Computed values

| Formula | Symmetry | Theory | Result |
|---|---|---|---|
| TiAl4La4SrO15 | Cmmm, No. 65 | r²SCAN | electrons per atom (filled shells, Ti 3d) 2.0; band centre from the valence band top (filled shells, Ti 3d) -3.64 eV; electrons per atom (filled shells, O 2p) 5.0; band centre from the valence band top (filled shells, O 2p) -2.26 eV |
| Hf3Ni2Pd2P4 | Pm | r²SCAN | electrons per atom (filled shells, P 3p) 3.8; band centre from the Fermi level (filled shells, P 3p) -4.74 eV |